Ti6C2O (space group C2/m, #12) / r²SCAN / shear modulus μ 111 GPa / Young's modulus 274 GPa
NiRu2Pt8 intermetallic (space group C2/m, #12) / r²SCAN / site-resolved magnetic moment (Ni) 1.09 μB / site-resolved magnetic moment (Ru) 0.71 μB
Tl2BaNb2O7 (thallium barium niobium oxide) (space group C2/m, #12) / r²SCAN+rVV10 / calculated minimum vertical band gap in the presence of SOC 2.52 eV
ordered Zr0.5Ti0.5Se0.5Te1.5 (space group Pm, #6) / r²SCAN+rVV10 / DOS near EF (about ±0.4 eV) 0.362 states/eV per atom
Zr2PdAu intermetallic (space group Fm-3m, #225) / DFT-LDA / DOS near EF (about ±0.2 eV) 1.161 states/eV per atom / mean Fermi velocity ⟨vF⟩ 3.971 10⁵ m/s
Mg3Al2N4 (space group C2/c) / r²SCAN / distance to the convex hull 97 meV per atom / E_coh 4.64 eV per atom / mass per unit volume 3.13 g cm⁻³ [lab value: Mg3Al2N4 (hexagonal): density = 3.05 g/cm³]
TaRh3 (space group P63/mmc) / r²SCAN / lowest optical-branch frequency at the BZ center (negative for an imaginary mode) 103.3 cm⁻¹
WC-type ZrSe (10-10) surface (space group P-6m2, #187), Zr-terminated, with Se beneath and, on the other side, Se-terminated, with Zr beneath / r²SCAN / mean surface energy γ 1.49 J/m^2 / azimuthally averaged mean surface stress (tensile > 0) 1.8 N/m
ZrCu2Sn intermetallic (space group Fm-3m, #225) / HSE12 (remark: without LO-TO splitting) / highest Γ-point phonon frequency 186 cm⁻¹
monoclinic Sr2CaWO6 / r²SCAN / electron density-of-states effective mass 1.3 m_e / CB effective density of states at 300 K 3.9e+19 cm^-3 / E_CB2 − E_CB1 0.00 eV / hole effective mass 12 m_e / DOS effective mass m*_DOS (holes) 19 m_e / effective DOS Nv (T = 300 K) 2.1e+21 cm^-3
Rb2B2S5 (space group Pnma, #62) / r²SCAN+rVV10 / distance to the convex hull 14 meV per atom / E_coh 4.21 eV per atom / mass per unit volume 2.44 g cm⁻³
NaLi2CuBr4 (sodium lithium copper bromide) (space group I-42m, #121), Li self-interstitial (Li_{i}), in equilibrium with the phases into which the crystal would decompose / r²SCAN+rVV10 with HSE06 band edges (remark: further charges may be stable) / ΔEf(q = +1) with the Fermi energy at the VBM 0.11 eV
Cd2ZnWO6 (cadmium zinc tungsten oxide) (space group P2_1/c, #14), (010) surface, 8.2 Å film / HSE / surface electron affinity χ 3.5 eV
EuGd2S4 (europium gadolinium sulfide) (space group I-42d, #122) / r²SCAN / shear modulus μ 40 GPa / Young's modulus 101 GPa
Mg3GaAl intermetallic (space group Immm, #71) / r²SCAN / mean Bader charge on magnesium atoms 1.28 e / mean Bader charge on gallium atoms -2.80 e / mean Bader charge on aluminum atoms -1.03 e
V2O3F (space group Imma, #74), at 600 K / r²SCAN+U / frequency at which the normalised accumulated lattice thermal conductivity reaches 50% 112 cm⁻¹ / frequency at which the normalised accumulated lattice thermal conductivity reaches 90% 329 cm⁻¹